We ran DFT-r2SCAN on tetragonal AgCu (space group P4/mmm) and found that its bulk elastic modulus is 126 GPa.
We ran r2SCAN+U on monoclinic Mo2(PO4)(P2O7) (space group C2) and found that its bulk elastic modulus is 80 GPa.